r2SCAN meta-GGA predicts that CaYO(BO₃) (Pnma, no. 62) (calculated at 300 K) has a median MFP of heat-carrying phonons of 22 nm, a v_median of heat-carrying phonons of 3.1 km/s and a thermal-conductivity-weighted median phonon lifetime of 6.0 ps.